Computed values

crystal, space group, theory, remark, result
FeSeO4, Pmn2_1, SevenNet-l3i5 (machine-learned potential), not the ground state, unit cell volume 153.2 Å³; number of atoms in the cell 12; volume per atom 12.77 Å³
GeSiC2, Ama2, PBEsol, -, volume of the unit cell 221.7 Å³; number of formula units Z 4; volume per atom 13.86 Å³
As2Sb2SeTe5, Cm, PBE+D3(BJ), -, cell volume 567.1 Å³; number of formula units Z 2
TlI, Fm-3m, r2SCAN, -, cell volume V (8 atoms) 350.6 Å³
Al2TaNbO8, Cm, PET-MAD-S 1.6 (machine-learned potential), -, unit-cell volume 286.3 Å³; number of formula units Z 2; volume per atom 11.93 Å³
Bi3SnGaZn, C2, PET-OMat-S (machine-learned potential), -, unit cell volume 426.8 Å³; number of atoms in the cell 12
In2Ga3Al2As7, R3m, r2SCAN, -, "volume of the conventional unit cell (hexagonal axes, 42 atoms) 1024 Å³; volume per atom 24.39 Å³"
Ni2PdTa3, P4/mmm, MACE-MPA-0 (machine-learned potential), -, cell volume 89.78 Å³; number of atoms in the cell 6
Pt3NiTa4Si4, P-43m, PBEsol, -, volume of the conventional unit cell (Z = 1) 201.5 Å³
S, P3_221, r2SCAN+D3(BJ), -, cell volume 215.9 Å³; number of atoms in the cell 9
HgSn2PbS4, P2/m, LDA, -, unit cell volume 182.6 Å³; number of atoms in the cell 8
smithsonite (ZnCO3), R-3c, HSE06, -, volume of the unit cell (hexagonal axes) 284.1 Å³; number of formula units Z 6; volume per atom 9.470 Å³
Ge2SiN4, Cc, PET-OMat-S (machine-learned potential), -, unit cell volume (28 atoms) 307.7 Å³
InCu2Pt5, Pbam, r2SCAN, -, conventional cell volume 239.2 Å³; number of atoms in the cell 16; volume per atom 14.95 Å³
AlB2N3, I-4m2, MACE-MPA-0 (machine-learned potential), -, conventional cell volume 88.42 Å³; number of formula units Z 2
SnPtNb6, Pm-3, OFR2, -, volume of the conventional unit cell 140.8 Å³; number of formula units Z 1; volume per atom 17.60 Å³
MgCaAsCl, Pmm2, PBE, -, conventional cell volume (4 atoms) 99.19 Å³
ErPdBi, F-43m, LAK, -, volume of the conventional unit cell (Z = 4) 310.8 Å³
GaMo3C2, P-6m2, r2SCAN, -, cell volume V 72.54 Å³; number of atoms in the cell 6
rock-salt YAs, Fm-3m, MACE-MPA-0 (machine-learned potential), -, unit cell volume 199.6 Å³; number of formula units Z 4
CoFeTiSi, P4_222, SevenNet-0 (machine-learned potential), -, unit-cell volume 186.0 Å³; number of atoms in the cell 16
Ga3Mo2B2, Cmmm, r2SCAN, -, cell volume V (Z = 2) 170.0 Å³
Cu2LuYTe4, P2/m, AM05, -, unit cell volume 213.0 Å³; number of atoms in the cell 8
TlPbI3, Pnma, r2SCAN, -, unit cell volume (Z = 4) 836.7 Å³; volume per atom 41.83 Å³
BaTiSi3O9, P-6c2, r2SCAN, -, cell volume V (28 atoms) 375.5 Å³
RuGe3O8, Immm, r2SCAN, -, volume of the unit cell (24 atoms) 232.8 Å³
Pb4SeS2Te, C2/m, LDA, -, unit cell volume 430.3 Å³; number of formula units Z 2
Li2O, Fm-3m, r2SCAN, -, unit cell volume 95.64 Å³; number of atoms in the cell 12
MnLi2SiO4, Pmn2_1, r2SCAN+U, -, unit cell volume 167.5 Å³; number of formula units Z 2
CoFeO5P, C2/c, HSE06, -, conventional cell volume 352.6 Å³; number of atoms in the cell 32; volume per atom 11.02 Å³
Nb2LaO6, C2/m, PBEsol, -, cell volume V 252.2 Å³; number of formula units Z 2; volume per atom 14.01 Å³
Pb2Mo, P6_222, optB88-vdW, -, volume of the conventional unit cell (9 atoms) 203.5 Å³